Simulation summary

* BaInHO2 (space group P4/mmm): r2SCAN meta-GGA total magnetic moment per atom 0.00 Bohr magnetons per atom
* protoenstatite (MgO3Si): r2SCAN meta-GGA density 3.10 g/cm3, energy relative to competing phases 6 meV/atom, cohesive energy of the solid 6.04 eV/atom; vs experiment: density 3.1 g/cm³ (protoenstatite, theoretical density)